According to r²SCAN, Mn2Ni4GaSn (P4/mmm) has a unit cell volume (8 atoms) of 102.5 Å³.
At the r2SCAN+rVV10 level, Pb<sub>2</sub>Bi<sub>2</sub>S<sub>5</sub> (No. 164) shows a unit cell volume (Z = 2) of 459.7 Å³.
According to r²SCAN, Sr<sub>2</sub>Pd<sub>3</sub>Sb<sub>4</sub> (No. 139) has a unit cell volume of 901.8 Å³, a number of atoms in the cell of 36 and a volume per atom of 25.05 Å³.
According to LDA, MgCd<sub>3</sub>Se<sub>2</sub>Te<sub>2</sub> (No. 38) has a unit cell volume of 470.4 Å³ and a number of atoms in the cell of 16.